Calculated properties

compound  symmetry  system  theory  remark  result
Sn<sub>5</sub>Te<sub>6</sub>  C2/m, No. 12  -  HSE  -  calculated band gap 0.00 eV
ordered Mg<sub>0.75</sub>Zn<sub>0.25</sub>Ag<sub>3</sub>  P4/mmm, No. 123  -  r²SCAN  -  permittivity at 633 nm (ε1) -16; permittivity at 633 nm (ε2) 1.7
LaAuSb<sub>2</sub>(001) surface  P4/nmm, No. 129  outermost layer La, subsurface Sb  r2SCAN+rVV10  -  work function 3.68 eV
LaRhF<sub>7</sub>  P2<sub>1</sub>/c, No. 14  -  r²SCAN  -  energy above hull 0.0 meV/atom; cohesive energy 4.66 eV/atom; density 4.42 g/cm³
Cs6Au2HCl3  C2/m  -  r2SCAN+rVV10  -  mean electron mass 0.51 m_e
CaVSi<sub>4</sub>O<sub>10</sub>  P4/ncc, No. 130  -  r2SCAN+U  -  volume 13.1 Å³/atom
TaNi2Se3  P21/m  -  r2SCAN+rVV10  -  exfoliation energy 22.8 meV/Å²; exfoliation energy without the dispersion term 4.9 meV/Å²
ScAs on InAlAs2(001)  -  -  r2SCAN with HSE06 band edges  this method failed a lab check: a barrier's change between two contacts on one III–V crystal; this method failed a lab check: a barrier's change between two nitrides or other such compounds on Si or Ge  electron barrier 0.77 eV; hole barrier 0.59 eV
Li2TeO3  C2/c  holes  r2SCAN+SOC  -  highest power factor over relaxation time (300 K) 8.6 ×10¹⁰ W/(m K² s); highest power factor over relaxation time (600 K) 14 ×10¹⁰ W/(m K² s); highest power factor over relaxation time (900 K) 14 ×10¹⁰ W/(m K² s)
ZrCu<sub>4</sub>Si<sub>2</sub>  P4<sub>2</sub>/mnm, No. 136  -  HSE  -  calculated band gap 0.00 eV
CsUO<sub>3</sub>Cl  P2<sub>1</sub>/m, No. 11  -  r²SCAN  -  energy above hull 0.0 meV/atom; cohesive energy 5.60 eV/atom; density 5.43 g/cm³; formation energy with spin-orbit coupling -2.956 eV/atom
Rh<sub>5</sub>Cu<sub>2</sub>  Immm, No. 71  -2.4% strain applied along the [001] axis  PET-OMAD-S (machine-learned potential)  -  volume 12.8 Å³/atom